Calculated properties

Q: What does r2SCAN give for Cu$_3$S$_3$TaTe (R3m)?
A: The elastic stiffness C11 is 72.9 GPa, the elastic stiffness C12 is 20.4 GPa, the elastic stiffness C13 is 29.5 GPa, the elastic stiffness C33 is 73.9 GPa, the elastic stiffness C44 is 33.3 GPa and the elastic stiffness C14 is 4.8 GPa.

Q: What does r2SCAN give for GaIrO$_7$Sr$_3$ (Cm)?
A: The elastic stiffness C11 is 152 GPa, the elastic stiffness C12 is 85.5 GPa, the elastic stiffness C13 is 83.0 GPa, the elastic stiffness C22 is 245 GPa, the elastic stiffness C23 is 88.7 GPa and the elastic stiffness C33 is 255 GPa.